First-principles data

Compound  Symmetry  Case  Method  Median mean free path of heat carriers [nm]  Median speed of heat-carrying phonons [km s⁻¹]  Thermal-conductivity-weighted median phonon lifetime [ps]
Al4Cr2O9  P-3c1  300 K  r²SCAN+U  84  5.6  14
NaDySe2  R-3m  300 K  r²SCAN+rVV10  19  1.7  12
Hf2Si  I4/mcm  at 300 K  r2SCAN meta-GGA  220  2.2  110
Zn2FeRh3O8  R-3m  at 300 K  r²SCAN+U  160  3.1  43
SbO2F  Cc  at 300 K  r2SCAN meta-GGA  40  4.0  9.5
RbSm2CuS4  Cmcm  600 K  r2SCAN meta-GGA  17  2.2  7.0
double perovskite Sr2YbNbO6  -  300 K  r2SCAN meta-GGA  22  2.8  7.8
tetragonal BiOBr  -  600 K  r²SCAN+rVV10  9.1  1.8  5.0
BiAs2S4  P1  300 K  r²SCAN+rVV10  17  1.5  10
YSc(AsO4)2  I-4m2  300 K  r2SCAN meta-GGA  27  3.5  6.8
V2GaC  P6_3/mmc  300 K  r2SCAN meta-GGA  29  3.1  9.8
KAuO  I4/mmm  300 K  r2SCAN meta-GGA  35  1.3  21